V2AuAl (space group P4/mmm) / r2SCAN / states at the Fermi level: 0.37 per eV per atom
ScTi2GaN (space group P4/mmm, #123) / r2SCAN / states at the Fermi level: 0.65 per eV per atom
Ca5Pd (space group Pnma, #62) / r2SCAN / states at the Fermi level: 0.74 per eV per atom
Zr4Pd7Ga6 (space group Im-3m) / r2SCAN / states at the Fermi level: 0.51 per eV per atom